Calculated properties

* Ca₃C₃Se (P6̄m2, #187): r2SCAN + SOC valence-band spin-splitting energy 0.00 meV, conduction-electron spin splitting 0.00 meV
* CaV₂B₆ (Immm, #71): r2SCAN meta-GGA B–B nearest-neighbor distance 1.77 Å, closest V–B contact distance 2.17 Å, closest Ca–B contact distance 2.90 Å
* In3GaSe2S2 (Cm), at 1.5 GPa: r2SCAN+D3(BJ) lowest q = 0 optical phonon frequency ν_opt (minus sign if imaginary) 49.70 cm^-1
* Sr₂HfS₄ (Pbam, #55), at 300 K: r2SCAN+rVV10 frequency at which the normalised accumulated lattice thermal conductivity for 100 nm crystallites reaches 50% 68 cm^-1, frequency at which the normalised accumulated lattice thermal conductivity for 100 nm crystallites reaches 90% 155 cm^-1
* Sc₃Ge₂ (P4/mbm, #127): r2SCAN meta-GGA 3d-projected local density of states at the Fermi level per eV per scandium atom 1.12, 4s-projected local density of states at the Fermi level per eV per germanium atom 0.032, 4p-projected local density of states at the Fermi level per eV per germanium atom 0.33
* CoS (cobaltous sulfide) (C2/m, #12): r2SCAN+rVV10 (remark: without LO-TO splitting) top zone-centre optical mode 372 cm^-1
* K₂TlCdCl₅ (Immm, #71): r2SCAN+rVV10 energy separation between the two highest valence bands 0.12 eV
* KCr₃Se₃ (P6₃/m, #176), at 300 K: r2SCAN meta-GGA cubic-to-harmonic force ratio in percent at classical thermal displacements 21, 4ph percentage of the scattering rate of heat-carrying modes 15, percentage of lattice thermal conductivity from wave-like tunnelling 5
* Rb₈Ta₆O₁₉ (I4/m, #87): r2SCAN meta-GGA net spin moment 0.00 μB per atom
* NiSnBr6 (P-31c): r2SCAN+rVV10 V/N 28.2 Å^3/atom
* TaNb₁₄Ga (P4/mmm, #123): r2SCAN meta-GGA Nb–Nb nearest-neighbor distance 2.83 Å, closest Ta–Nb contact distance 2.85 Å, closest Nb–Ga contact distance 2.88 Å
* XeC₂O₄F₂ (C2/m, #12), at 0.5 GPa: rVV10 lowest q = 0 optical phonon frequency ν_opt (minus sign if imaginary) 62.05 cm^-1
* Ti3AlC4 (Pm-3m), (210) surface, ending in Ti2C2 over TiAlC2: r2SCAN meta-GGA WF 4.20 eV
* ScZrPtZn (Pmmm, #47): r2SCAN meta-GGA formation energy -0.77 eV per atom
* CaZnSn (P6₃mc, #186), at 1 GPa: DFT (PBEsol) electronic density of states near the Fermi level (within about 0.2 eV) 0.120 states/eV per atom
* Cr₀.₇₅Hf₀.₂₅N (Fm3̄m, #225), random alloy: r2SCAN meta-GGA mean Hf–N NN distance 2.18 Å, mean Cr–N NN distance 2.13 Å
* Na₂SnSe₂ (P2/c, #13): r2SCAN meta-GGA formation energy -0.88 eV per atom
* Ba2GaAl4Si3 (P-4m2): r2SCAN meta-GGA (remark: metallic, and in good metals electrons carry most of the heat) B/G 1.73, P-wave velocity V_P 5.15 km/s, transverse acoustic velocity 2.94 km/s, Debye sound velocity v_D 3.27 km/s, θ_D 347 K, minimum lattice thermal conductivity κ_min 0.78 W/m-K
* ordered W₀.₅Mo₀.₅Se₂ (P6̄m2, #187): r2SCAN+rVV10 B/G 1.48, P-wave velocity V_P 3.47 km/s, transverse acoustic velocity 2.07 km/s, Debye sound velocity v_D 2.29 km/s, θ_D 248 K, minimum lattice thermal conductivity κ_min 0.56 W/m-K
* tetragonal ZnF₂ (110) deposited on cubic GaSb (110): r2SCAN+rVV10 work of separation 0.35 J/m2, minimum distance across the interface d_min 2.10 Å, interfacial dipole 0.72 eV
* Rb₃LiU₃Se₈ (R3̄m, #166): r2SCAN+rVV10 shifted to the HSE06 gap refractive index extrapolated to infinite wavelength 2.34, high-frequency dielectric constant ε_∞ 5.48, n at 589 nm 2.84, zero-frequency electronic birefringence Δn(0) 0.400, double refraction for 589 nm light 0.991, direct absorption onset at α = 1 μm⁻¹ 2.28 eV
* As₂Se₃ (diarsenic triselenide) (P3̄m1, #164), at 2 GPa: rev-vdW-DF2 lowest q = 0 optical phonon frequency ν_opt (minus sign if imaginary) 70.40 cm^-1
* Fe2AlSi (P4/mmm), -3.6% biaxial strain in the (100) plane, other dimensions held: HSE06 hybrid DFT lowest q = 0 optical phonon frequency ν_opt (minus sign if imaginary) 238.0 cm^-1
* cubic TaC (100) deposited on monoclinic ZrSe₃ (001): r2SCAN+rVV10 minimum distance across the interface d_min 2.89 Å, interfacial dipole -1.39 eV
* Ag₂BeGeSe₄ (I4̄, #82), Ge_Se, in the growth that favours it most: r2SCAN with HSE06 band edges energy of defect formation with the Fermi level at the gap centre 1.96 eV
* KGaH2 (Cmcm), holes: r2SCAN + SOC Seebeck coefficient (1e+18 cm⁻³ doping, 900 K) 696 μV/K, Seebeck coefficient (1e+19 cm⁻³ doping, 900 K) 498 μV/K, Seebeck coefficient (1e+20 cm⁻³ doping, 900 K) 298 μV/K, Seebeck coefficient (1e+21 cm⁻³ doping, 900 K) 86 μV/K
* CuNO₃ (cuprous nitrate) (R3̄c, #167): r2SCAN meta-GGA bulk modulus K 78 GPa
* BaAgInF₆ (P312, #149), holes: r2SCAN + SOC (remark: The holes are so heavy that they may hop rather than move in bands, which the calculation assumes) Seebeck coefficient (1e+18 cm⁻³ doping, 600 K) 865 μV/K, Seebeck coefficient (1e+19 cm⁻³ doping, 600 K) 667 μV/K, Seebeck coefficient (1e+20 cm⁻³ doping, 600 K) 468 μV/K, Seebeck coefficient (1e+21 cm⁻³ doping, 600 K) 268 μV/K
* MgCrP₂O₇ (P2₁/c, #14): r2SCAN+U m*_h (∥ [101]) 7.6 mₑ, m_h* along b 35 mₑ
* Sc₃C₂ (P3̄m1, #164): PET-MAD-S 1.6 (machine-learned potential) (remark: doubtful: it relaxed to a cell whose proportions differ from the given one's by over 8%) bulk modulus K 86 GPa
* ZrMnFe (Imma, #74): r2SCAN meta-GGA D(E_F) 0.76 per eV per atom
* Hf₂VMn₃ (R3̄m, #166): r2SCAN meta-GGA formation energy -0.19 eV per atom